DFT results

Crystal, Symmetry, Theory, Remark, Result
Y6AsPSb4, Cmmm, MS2, -, cell volume V 656.0 Å³; number of formula units Z 2
Sr2AuBi, Fm-3m, r²SCAN, -, unit-cell volume (16 atoms) 505.8 Å³
WReSSe3, Pmn21, r2SCAN+rVV10, -, unit cell volume (12 atoms) 238.3 Å³
TiCo2Ni, I-4m2, r²SCAN, doubtful, conventional cell volume 93.61 Å³; number of atoms in the cell 8
In2Ni3As, R-3m, GGA-PBEsol, -, unit cell volume (hexagonal axes) 260.2 Å³; number of formula units Z 3; volume per atom 14.45 Å³
PtNi3Al4, Cmmm, GGA-PBEsol, -, unit-cell volume (Z = 2) 197.9 Å³
LaSF, P4/nmm, AM05, -, unit-cell volume (6 atoms) 111.9 Å³
BiAuO2, P-1, r2SCANh, -, cell volume (Z = 2) 152.6 Å³
TaMoSi, Pnma, GGA-PBEsol, -, unit cell volume 181.6 Å³; number of formula units Z 4
ZrNiPdZn, F-43m, r²SCAN, -, cell volume (Z = 4) 242.6 Å³
Ti2RuAl3, P3m1, HSE, -, cell volume V 95.43 Å³; number of atoms in the cell 6
NbW2Ge2Si4, Fmm2, HSE, -, volume of the conventional unit cell 512.5 Å³; number of formula units Z 4